At the r2SCAN level, Mg₄In₄Sn (I4/mmm) shows a computed E_gap of 0.00 eV.
At the HSE06+SOC level, AgP₁₅ (P-1) shows a 900 K intrinsic carrier concentration of 8.4e+15 cm^-3.